DFT results

Formula	Space group	Case	Theory	Remark	Result	experiment
In6Ba	P4/nbm	point defect V_In (q = 0), Wyckoff position 4g (0.25, 0.25, 0.16), In-rich limit	DFT-r2SCAN	Another defect let the crystal relax to a form that is 5 meV per atom lower, so the crystal may be unstable, though in a metal so small a gain may come from the sampling of k-points	formation energy before relaxation 1.37 eV	-
GeAs4STe6	P-3m1	keeping the GeSb4STe6 lattice	r²SCAN+rVV10	-	average nearest-neighbor distance 2.894 angstrom; mean bond length between the As site and its 6 nearest neighbours 2.912 angstrom	-
Ni2Y2Te	P-6m2	-	SevenNet-0 (machine-learned potential)	-	bulk modulus K 66 GPa	-
Hf4CuGa	P4/mcc	neutral Hf vacancy, 24-atom cell	HSE12s	-	DOS within ~0.4 eV of EF 0.758 states/eV per atom	-
CaMoO4	I41/amd	-	DFT-r2SCAN	-	mass per unit volume 3.72 g/cm³; energy above the lowest-energy combination of other phases 43 meV/atom; energy of cohesion 5.89 eV/atom	CaMoO4 (powellite, I41/a): density 4.23 g/cm³ (specific gravity of mineral)
MgSiP2 (magnesium silicon phosphide)	Pna2_1	-	DFT-r2SCAN	-	second-order elastic constant C11 125 GPa; second-order elastic constant C12 65.0 GPa; second-order elastic constant C13 37.4 GPa; second-order elastic constant C22 130 GPa; second-order elastic constant C23 53.3 GPa; second-order elastic constant C33 141 GPa	-
Zr2Pd2InBi	I-42d	holes	r²SCAN+SOC	The undoped crystal's own electrons and holes change the coefficient by 10 μV/K or more up to 10¹⁹ per cm³ at 600 K and up to 10²⁰ at 900 K, and the second set's often at heavier doping and lower temperature too. Those values, of which some even have their sign reversed, hang on the gap, and on giving electrons and holes the same relaxation time. HSE06 gives these bands a gap of 0.56 eV	thermopower S with 1e+18 carriers/cm³ at 900 K -110 μV/K; thermopower S with 1e+19 carriers/cm³ at 900 K -15 μV/K; thermopower S with 1e+20 carriers/cm³ at 900 K 297 μV/K; thermopower S with 1e+21 carriers/cm³ at 900 K 161 μV/K	-
maleevite (BaSi2B2O8)	-	-	DFT-r2SCAN	-	energy spacing of the two uppermost valence bands 0.00 eV	-
1L-BiOBr/1L-MoSi2N4	-	-	r²SCAN+rVV10	-	interlayer adhesion energy 15.58 meV/Å^2; interlayer distance d 3.378 angstrom; interface dipole Δ 0.014 eV	-
Pt4Ba2GeSb3	P-4m2	biaxial ε∥ = +2.4%, (110) plane	DFT (LDA)	doubtful	DOS within ~0.2 eV of EF 0.598 states/eV per atom	-
TaAl2	Pnma	-	sX-LDA	-	DOS within ~0.4 eV of EF 0.344 states/eV per atom	-
alpha-CsCl	Pm-3m	(211) surface, ending in half a plane of CsCl over CsCl	r²SCAN+rVV10	-	surface energy per unit area 0.3 J m-2	-
ScPd2Ga	P63/mmc	-	DFT-r2SCAN	-	phonon resistivity ρph perpendicular to c at room temperature 19.56 μΩ cm; c-axis ρe-ph at room temperature 40.24 μΩ cm; electron-phonon coupling constant λ 0.515; conduction-electron mean free path at room temperature 4.921 nm	-
InScO2Cl2	Pmm2	-	DFT-HSE06	-	computed Eg (direct) 5.12 eV; computed Eg^SOC 4.79 eV	-
C5H7Cl2N5O	Pnma	-	r²SCAN+rVV10	-	enthalpy of formation -0.4 eV/atom	-
MoSi2-type Al2Os	-	-	PBE+D3	-	enthalpy of formation -0.6 eV/atom	-
TaZr5N6 (131)	C2/m	-	DFT-r2SCAN	-	vacuum work function 2.3 eV	-
Na8P2S	C2/m	-	r²SCAN shifted to the HSE06 gap	-	index of refraction along b at a wavelength of 589 nm 2.52; n at 589 nm along the indicatrix axis 5° from the crystallographic c axis 2.71; principal refractive index at 589 nm (axis close to the bc-plane normal) 2.83	-
ordered AlP0.2As0.8	R3m	-	DFT-r2SCAN	-	softest optical mode frequency at q = 0 (negative if unstable) 56.60 cm^-1; directionally averaged lattice thermal conductivity κL at room temperature 61.97 W/(m K); κL perpendicular to c at room temperature 69.76 W/(m K); mean phonon thermal conductivity κph at room temperature, excluding phonon-isotope scattering 61.97 W/(m K)	-
GeSi2	P-3m1	biaxial ε∥ = +0.5%, (0001) plane	DFT-r2SCAN	-	volume 21 Å3/atom	-
AgSbS	C2/m	-	DFT-HSE06	doubtful: the gap is so narrow that the bands may be inverted	electron effective mass m* 0.23 m0	-
BiRbTe2	R-3m	-	r²SCAN+rVV10	-	bulk modulus K 30 GPa	-
BaSnSb2	I4/mcm	-	r²SCAN+rVV10	-	enthalpy of formation -0.7 eV/atom	-
Al2Pt5Gd	I4/mmm	-	DFT-PBEsol	-	softest optical mode frequency at q = 0 (negative if unstable) 74.23 cm^-1	-